Calculated properties

Compound	Symmetry	Theory	Result
FePd13	C2/m, no. 12	r²SCAN	total spin moment 7.97 μB/formula unit
Ruddlesden-Popper SrGd2Al2O7	-	GGA-PBE	total spin moment 0.00 μB/formula unit
Sr6ZrO8	Fm-3m, no. 225	r²SCAN0	magnetic moment 0.00 μB/formula unit
Hf2Co21B6	Fm-3m	GGA-PBE	net magnetic moment 19.46 μB per formula unit